β-mercury sulfide (space group F$\bar{4}$3m) by DFT (PBE) → volume of the conventional unit cell 216.6 Å³, number of atoms in the cell 8
Zr$_{2}$SiGeO$_{8}$ (space group I$\bar{4}$m2) by DFT (r2SCAN) → unit-cell volume (24 atoms) 273.4 Å³